r²SCAN run on KSbSn₃Te₅ in Cm finished: magnetic moment per formula unit = 0.00 μB
r²SCAN run on double perovskite Ba₂BiO₆Y finished: magnetic moment per formula unit = 0.00 μB
r2SCAN+rVV10 run on Br₅K₂Pd in P4/mmm finished: magnetic moment per formula unit = 0.00 μB
r²SCAN run on BH₄In in Cmcm finished: magnetic moment per formula unit = 0.00 μB
GGA-PBEsol run on Rh4Pd3 in R-3m finished: magnetic moment per formula unit = 0.00 μB
LDA run on Co₄Fe₃Ni₅ in P2/m (remark: another spin order may be lower) finished: magnetic moment per formula unit = 16.88 μB
r2SCAN+rVV10 run on KSb₂Sn₂ in R3̄m finished: magnetic moment per formula unit = 0.00 μB
r²SCAN run on Co₃Hf₂Pt₃ in Pmmm finished: magnetic moment per formula unit = 2.70 μB